Computed values

compound	space group	system	theory	result
Ag5SbPON	P1	-	r2SCAN+rVV10	ρ 7.85 g/cm³; decomposition energy ΔE_d (compound minus competing phases) 46 meV per atom; crystal binding energy relative to isolated atoms 3.71 eV/atom; density of states at the Fermi level 0.18 per eV per atom
tetragonal In3AuBa	I4mm	-	r2SCAN	modulus of rigidity 24.5 GPa; Young modulus 63.5 GPa; lateral contraction ratio ν 0.30; ρ 8.09 g/cm³; bulk modulus 51.8 GPa; elastic anisotropy (universal index) 0.45
rhombohedral ZnRh2Ba2(11-20) surface	R-3m	4.4 Å thick film	GAM	mean density of states in a window of roughly ±0.2 eV centred on E_F 0.451 states/eV per atom
monoclinic AlAgSe2O8	C2/m	-	HSE06	volume per atom 14 A^3/atom
orthorhombic RhMn2Sc3Ge3	Amm2	-	r2SCAN	B_0 107 GPa
TiZnSb	P4/nmm	-	PBEsol	volume per atom 19 A^3/atom
Ti4TaAg3	P4/mmm	-	EAM (force field)	minimum optical phonon frequency ω_min at the Γ point (imaginary modes negative) 41.26 cm^-1
trigonal Ga2InP3	P3m1	(0001) biaxial strain, ε_∥ = +1.6%, ε_⊥ = 0	LDA	energy relative to the unstrained structure 6.654 meV per atom; average in-plane stress (tensile positive) 3.003 GPa
triclinic Cu15O20As2	P-1	-	HSEsol	net spin moment 0.0 μB/atom
tetragonal InPt4Ba2Ge3	P-4m2	-	r2SCAN	maximum ρλ over the transport axes 27.5 ×10⁻¹⁶ Ω m²
hexagonal LuCaNaH6	P-6	at a pressure of 5 GPa	r2SCAN	volume per atom 10 A^3/atom
trigonal Hf2YN3	P-3m1	-	r2SCAN	reflectance at 450 nm 49 %; reflectance at 550 nm 87 %; reflectance at 633 nm 92 %; reflectance at 650 nm 92 %